FeZnAsCl (Cm) by PBE+D3(BJ) -> unit cell volume (Z = 2) 178.1 Å³